Computed values

NBrCl2 [Pmm2]
functional: r2SCAN+D4
formation energy: -0.07 eV/atom

BiUTe [P4/nmm]
functional: r²SCAN
formation energy: -0.85 eV/atom

Al2Ni3Pt3 [Pmmm]
functional: GGA-PBE
formation energy: -0.62 eV/atom

Cs3CuBr2F3 [C2/m]
functional: r²SCAN
formation energy: -2.16 eV/atom

ZrYNS2 [Fddd]
functional: r²SCAN
formation energy: -2.01 eV/atom

AlOsTa [P4/nmm]
functional: r²SCAN
formation energy: -0.53 eV/atom

Fe3Sr2As4 [P2/c]
functional: r²SCAN
formation energy: -0.65 eV/atom

Li2S [Fm-3m]
functional: LDA
formation energy: -1.43 eV/atom
measured: formation enthalpy = -441.4 kJ/mol (298.15 K)

titanium diselenide (TiSe2) [I41/amd]
functional: revTPSS
formation energy: -0.99 eV/atom

ZrEuS3 [Pnma]
functional: r²SCAN
formation energy: -2.10 eV/atom

BiYO2I2 [P4mm]
functional: r2SCAN+rVV10
formation energy: -2.06 eV/atom

TaLaRa2O6 [I4/m]
functional: HSE06
formation energy: -3.12 eV/atom

Sc2YN3 [P-3m1]
functional: optB88-vdW
remark: doubtful: it includes the strain energy of another functional's geometry
formation energy: -2.10 eV/atom

Ca2CuO3 [Immm]
functional: r2SCAN+rVV10
formation energy: -2.47 eV/atom

SnBeLu [P63/mmc]
functional: r²SCAN
formation energy: -0.41 eV/atom

LuPb3 [Pm-3m]
functional: r²SCAN
formation energy: -0.22 eV/atom

SnMnLi2O4 [I-4m2]
functional: r2SCAN+U
formation energy: -2.07 eV/atom

MoTiSr2O6 [I4/m]
functional: r2SCAN+U
formation energy: -3.04 eV/atom

AlCr2V2C3 MAX phase
functional: r²SCAN
formation energy: -0.37 eV/atom

MgCdHgS3 [P3m1]
functional: r2SCAN+D3(BJ)
remark: doubtful: it includes the strain energy of another functional's geometry
formation energy: -0.94 eV/atom

Pb2BaSb [P4/mmm]
functional: r2SCAN+rVV10
formation energy: -0.53 eV/atom

YKI3 [P63]
functional: r2SCAN+rVV10
formation energy: -1.50 eV/atom

DyLi3Sb2 [P-3m1]
functional: r²SCAN
formation energy: -0.97 eV/atom

Y3LiSiS7 [P63]
functional: r2SCAN+rVV10
formation energy: -1.95 eV/atom